SrMg4O5 [C2/m, No. 12] by MACE-MPA-0 (machine-learned potential) -> unit cell volume 231.7 Å³, number of atoms in the cell 20
Nb6W [R-3, No. 148] by GFN1-xTB (tight binding) -> unit cell volume (hexagonal axes, 21 atoms) 391.1 Å³
Sb2O3 [P21/m, No. 11] by r²SCAN -> unit cell volume (Z = 2) 186.5 Å³, volume per atom 18.65 Å³
Li2CaMgBr4Cl2 [P1, No. 1] by PBEsol -> unit cell volume (10 atoms) 240.1 Å³
YTlSe2 [P63/mmc] by SCAN -> unit cell volume (8 atoms) 231.5 Å³
CaFeSi [P63/mmc, No. 194] by PBE -> unit cell volume 350.5 Å³, number of formula units Z 6, volume per atom 19.47 Å³
Hf4MoPd [P4/mmm, No. 123] by r²SCAN -> unit cell volume (Z = 1) 115.5 Å³
Sr2PdO4 [Cmmm, No. 65] by r²SCAN -> unit cell volume (Z = 2) 233.8 Å³
Pb3Sn3S4Se2 [P3m1, No. 156] by LDA -> unit cell volume (12 atoms) 295.1 Å³, volume per atom 24.59 Å³
YPd2 [Fd-3m, No. 227] by PBEsol (remark: doubtful: two programs disagree under PBEsol) -> unit cell volume 436.1 Å³, number of formula units Z 8, volume per atom 18.17 Å³
NaH [Fm-3m] by PBEsol -> unit cell volume (8 atoms) 110.2 Å³
NiCr(BO3)2 [R-3, No. 148] by r²SCAN+U -> unit cell volume (hexagonal axes, Z = 3) 258.6 Å³
4H-SnSe2 by r²SCAN+rVV10 -> unit cell volume 157.8 Å³, number of atoms in the cell 6
ordered Ga0.5In0.5Se [R3m, No. 160] by vdW-DF-cx -> unit cell volume (hexagonal axes) 299.1 Å³, number of atoms in the cell 12, volume per atom 24.92 Å³
YPt2InSb [P4/nmm, No. 129] by PBEsol -> unit cell volume (Z = 2) 220.0 Å³
Co4Pd3 [I4/mmm] by EAM (force field) -> unit cell volume 180.1 Å³, number of formula units Z 2
LaYSc2O6 [P4/mmm, No. 123] by PBEsol -> unit cell volume (Z = 1) 127.5 Å³
LiPrNiSn [F-43m] by r²SCAN -> unit cell volume (Z = 4) 301.8 Å³
Nb3Sb [Pm-3n] by optB88-vdW -> unit cell volume 151.2 Å³, number of formula units Z 2, volume per atom 18.90 Å³
Ge3Si2C [Cm, No. 8] by r²SCAN -> unit cell volume (Z = 2) 210.8 Å³
LaYO3 [P3m1] by SevenNet-l3i5 (machine-learned potential) -> unit cell volume (5 atoms) 76.53 Å³
Cs2RbPaO4 [P2/m, No. 10] by r²SCAN -> unit cell volume 175.5 Å³, number of atoms in the cell 8, volume per atom 21.94 Å³
Mo2F5 [C2/c, No. 15] by PET-OMat-S (machine-learned potential) (remark: not the ground state) -> unit cell volume (28 atoms) 474.2 Å³
POFCl2 [P21/c, No. 14] by MACE-MPA-0+D3(BJ) (machine-learned potential) -> unit cell volume (Z = 4) 445.5 Å³